crystal & space group & case & functional & remark & result \\
\hline
Y$_3$Ru$_2$Au & P4/mmm & [100] axis strained uniaxially by +3% & r2SCAN+rVV10 & - & average volume per atom 21 Å³ per atom \\
CaV$_4$O$_4$(PO$_4$)$_4$ & P-1 & - & r2SCAN+U & - & 11 component of the elastic stiffness tensor in Voigt notation 202 GPa; 12 component of the elastic stiffness tensor in Voigt notation 63.4 GPa; 13 component of the elastic stiffness tensor in Voigt notation 72.0 GPa; 22 component of the elastic stiffness tensor in Voigt notation 217 GPa; 23 component of the elastic stiffness tensor in Voigt notation 75.9 GPa; 33 component of the elastic stiffness tensor in Voigt notation 193 GPa \\
CrMnGaC & P-3m1 & - & r2SCAN meta-GGA & - & net spin moment 0.0 μB/atom \\
ZrV2Se4 & Cm & - & r2SCAN meta-GGA & - & b-axis electron effective mass 0.56 m0; electron effective mass along a direction 29° from the reciprocal axis c* 1.3 m0; effective electron mass at 10° to the [10−1] direction 11 m0 \\
P-3m1 Ge2Sb2Te5(0001) on C2/c GdNbO4(010) & - & - & r2SCAN+rVV10 with HSE06 band edges & 4f levels left out & barrier height for holes going from the film to the substrate 3.28 eV; barrier height for electrons going from the substrate to the film -1.58 eV \\
TaSbF$_{10}$ & P-1 & valence-band holes & HSE06 + SOC & The holes are so heavy that they may hop rather than move in bands, which the calculation assumes & (S²σ/τ)_max at room temperature 4.6 ×10¹⁰ W/(m K² s); (S²σ/τ)_max at T = 600 K 6.0 ×10¹⁰ W/(m K² s); (S²σ/τ)_max at T = 900 K 6.2 ×10¹⁰ W/(m K² s) \\
Pt$_2$Pd$_3$Li & P4/mmm & - & DFT (PBEsol) & - & DOS near E$_F$ (about ±0.4 eV) 1.181 states/eV per atom; highest Γ-point phonon frequency of the simulation cell 439.5 cm-1 \\
CdC$_2$N$_2$Se$_2$ & C2/c & - & DFT (PBEsol) & - & electron effective mass m* 1.23 m0 \\
ScRh3B & Pm-3m & - & r2SCAN meta-GGA & - & ΔH$_f$ -0.8 eV atom⁻¹ \\
Ti$_2$PdAu & P4/mmm & - & r2SCAN meta-GGA & - & unscreened Drude ħω_p 5.02 eV; lowest principal unscreened plasma frequency 4.92 eV; energy of the lowest plasmon mode 11.92 eV; −ε$_1$/ε$_2$ at 633 nm 0.23; opaque-surface solar absorptance α$_{sol}$ 39 %; T$_{lum}$ (film thickness 10 nm) 30 % \\
BaGa$_2$As$_2$ & P2$_1$/c & silicon substituting for arsenic, Wyckoff 4e, fractional coordinates (0.24, 0.68, 0.05), defect formation energy minimized over allowed chemical potentials & r2SCAN+rVV10 with HSE06 band edges & further charges may be stable & midgap formation energy 0.54 eV \\
AuSn$_2$Sb & R3m & - & r2SCAN+rVV10 & - & interband imaginary permittivity ε″ at 3 eV 11; interband imaginary permittivity ε″ at 5 eV 3.7 \\
amorphous HfO$_2$-Y$_2$O$_3$ (molar ratio 83:17) & - & - & r2SCAN+rVV10 & a learned potential made the glass & dens. 8.383 g cm⁻³; Young's modulus 138.288 GPa; average cation CN 6.534; mean nearest-neighbour bond distance 2.173 Å; formation energy E$_f$ -3.781 eV atom⁻¹ \\
AlTi$_2$Te$_4$ & C2/m & - & r2SCAN meta-GGA & - & magnitude of m$_s$(Ti) with SOC 1.14 μB; total spin magnetization with SOC 2.76 μB per formula unit \\
Li11TiAs5 & Cm & - & r2SCAN meta-GGA & - & average volume per atom 17 Å³ per atom \\
Al2Te5 & C2/c & - & rVV10 & - & average volume per atom 33 Å³ per atom \\
Mg$_2$VWO$_6$ & P1 & - & r2SCAN+U & - & energy above the hull (EAH) 63 meV per atom; crystallographic density D$_x$ 5.99 g cm⁻³ \\
CeMnAsO & P4/nmm & at 600 K & r2SCAN meta-GGA & - & 100 × F$_{cubic}$/F$_{harmonic}$ at classical thermal displacements 25; four-phonon percentage of the total scattering rate of heat-carrying phonons 13; percentage of κ$_{lat}$ carried by phonon coherences 3 \\
Hf2Ir2Sn & P4/mbm & - & r2SCAN meta-GGA & - & bulk modulus B$_0$ 180 GPa \\
Y2PtGa & P4/mmm & - & r2SCAN meta-GGA & - & interband imaginary permittivity ε″ at 3 eV 9.7; interband imaginary permittivity ε″ at 5 eV 8.4 \\
Mg$_3$Ni$_2$Sn$_2$ & R-3m & - & r2SCAN meta-GGA & - & density of states at the Fermi energy 0.34 per eV per atom \\
La2MgSnO6 & P21/c & - & r2SCAN meta-GGA & - & La 5d orbital occupancy per atom 1.2; VBM-referenced center of mass of the occupied La 5d partial DOS -2.13 eV; La 4f orbital occupancy per atom 0.2; VBM-referenced center of mass of the occupied La 4f partial DOS -1.31 eV; Sn 5s orbital occupancy per atom 0.6; VBM-referenced center of mass of the occupied Sn 5s partial DOS -5.98 eV \\
CoSbS$_3$ & Pnma & chlorine substituting for sulfur, 4c site at fractional coordinates (0.18, 0.25, 0.49), growth optimized for forming this defect & r2SCAN with HSE06 band edges & - & midgap formation energy 0.63 eV \\
tetragonal TlInSe$_2$ & I4/mcm & mobile electrons & HSE06 + SOC & - & (S²σ/τ)_max at room temperature 3.3 ×10¹⁰ W/(m K² s); (S²σ/τ)_max at T = 600 K 11 ×10¹⁰ W/(m K² s); (S²σ/τ)_max at T = 900 K 21 ×10¹⁰ W/(m K² s) \\
(101) Cs$_4$TaAsS$_3$ surface & P-1 & - & r2SCAN+rVV10 & a learned potential puts a cut that couldn't be used 0.07 J/m² lower & surface semi-local DFT ionization potential (IP) 3.02 eV; E$_{vac}$ − E$_{CBM}$ (semilocal DFT) 0.80 eV \\
Pt3Si4 & C2/m & - & r2SCAN meta-GGA & - & Pt 5d orbital occupancy per atom 8.9; platinum 5d band centre (filled states only, Fermi level at zero) -4.93 eV; Si 3p orbital occupancy per atom 2.7; silicon 3p band centre (filled states only, Fermi level at zero) -4.71 eV \\
Sc$_6$Zn$_2$CO & Fm-3m & - & r2SCAN meta-GGA & - & density of states at the Fermi energy 0.24 per eV per atom \\
C$_2$H$_{12}$FN$_6$O$_3$P & Cm & - & r2SCAN+rVV10 & - & m*$_h$,b 1.9 m0; c-axis hole mass m$_h$,c 3.0 m0 \\
Au$_2$GeSe$_3$ & Cmc2$_1$ & - & mBJ & - & calculated energy gap 1.1 eV \\
wurtzite GaN & P63mc & As on N's site next to C on Ga's site & r2SCAN meta-GGA & As_N–C_Ga(+1) can rearrange into a lower defect; As_N–C_Ga can rearrange into a lower defect & complex binding energy (As$_{N}^{0}$ + C$_{Ga}^{1+}$ → (As$_{N}$-C$_{Ga}$)$^{1+}$, positive if bound) 1.66 eV \\
Rb$_2$SnTe$_3$O$_{12}$ & R-3m & - & r2SCAN meta-GGA & - & shortest Te–O bond length 1.88 Å; shortest Sn–O bond length 2.04 Å; shortest Rb–O bond length 3.05 Å \\
Np4PuS10 & I4/m & - & r2SCAN meta-GGA & - & magnitude of m$_s$(Np) with SOC 2.80 μB; magnitude of m$_s$(Pu) with SOC 3.96 μB; total spin magnetization with SOC 15.35 μB per formula unit \\